DFT results

Calculations on epsilon-cobalt monosilicide with WC yield a cell volume V (Z = 4) of 84.66 Å³.
Calculations on LaZn2GeN [Cmcm] with DFT (r2SCAN) yield a cell volume V of 336.8 Å³, a number of atoms in the cell of 20 and a volume per atom of 16.84 Å³.
Calculations on LaNiGe₃ [I4mm] with mBEEF yield a cell volume V (Z = 2) of 184.2 Å³.
Calculations on AgNi(CO₃)₂ [C2/c] with r²SCAN+U yield a cell volume V of 420.4 Å³, a number of atoms in the cell of 40 and a volume per atom of 10.51 Å³.